Simulation summary

## 2H-tungsten diselenide (#194), As replacing W (As(W)), in the growth regime where the defect forms most readily
r2SCAN+rVV10 with HSE06 band edges results
remark: further charges may be stable
energy of formation for net charge +1 with the electron chemical potential at the VBM: 2.93 eV
energy of formation for net charge 0 with the electron chemical potential at the VBM: 2.87 eV
energy of formation for net charge -1 with the electron chemical potential at the VBM: 3.40 eV

## C₁₆H₁₆O₃ (#2)
r2SCAN+rVV10 shifted to the HSE06 gap results
refractive index in the long-wavelength limit: 1.74
electronic dielectric constant: 3.01
RI at 589 nm: 1.78
optical birefringence (λ → ∞): 0.174
Δn(589 nm): 0.200
Abbe number (νd): 26

## Ce₂I₃Cl₃ (#174)
r2SCAN+U results
theoretical bandgap energy: 1.84 eV

## BaPd₂GaSb (#129)
DFT (r2SCAN) results
CIE L*: 77
a* value: 7
yellowness (b*): 15
chroma C*: 16